First-principles data

formula, space group, theory, largest longitudinal component of the piezoelectric stress tensor in any direction [C/m2], maximum longitudinal piezoelectric strain constant [pC/N], highest shear-mode piezoelectric charge coefficient [pC/N], absolute hydrostatic piezoelectric constant d_h [pC/N], maximum longitudinal piezoelectric voltage coefficient g_33* [mV m/N], maximum thickness-mode electromechanical coupling coefficient k_t² [%]
hafnium iron palladium antimonide Hf₂FePdSb₂, "I4̄2d, no. 122", DFT-r2SCAN, 0.48, 3.3, 8.3, 0.0, 14.1, 0.4